Calculated properties

[r²SCAN] ScZrAs2 (P4/mmm): occupied As 4p band center relative to the Fermi level = -3.65 eV
[r²SCAN] MgMnSnS4 (Imma): occupied S 3p band center relative to the Fermi level = -3.40 eV